With r²SCAN, we obtain for ScZrSn (space group P4/nmm) a unit cell volume of 142.7 Å³, a number of atoms in the cell of 6 and a volume per atom of 23.79 Å³.
Calculations on InGeS3 (space group P-31m) with HSE06+D3 yield a volume of the unit cell (10 atoms) of 229.0 Å³.
Calculations on Ni2PtO4 (space group Cmmm) with r2SCAN+U yield a volume of the unit cell (14 atoms) of 152.5 Å³.
Calculations on Cr$_{2}$B (space group I4/mcm) with HSE06 yield a conventional cell volume of 108.6 Å³, a number of atoms in the cell of 12 and a volume per atom of 9.051 Å³.
Calculations on ordered Cd$_{0.75}$Zn$_{0.25}$O (space group P$\bar{4}$3m) with r²SCAN yield a unit cell volume (8 atoms) of 120.2 Å³.
With r2SCAN+D3(BJ)-ATM+SOC, we obtain for VRh$_{2}$Ir (space group Ama2) a volume of the unit cell (16 atoms) of 215.4 Å³.
Calculations on Zr4Fe4AlGa (space group C2/m) with HISS yield a volume of the unit cell of 316.1 Å³ and a number of formula units Z of 2.
With r²SCAN, we obtain for PdCu$_{6}$ (space group R$\bar{3}$m) a cell volume V (hexagonal axes) of 252.4 Å³, a number of atoms in the cell of 21 and a volume per atom of 12.02 Å³.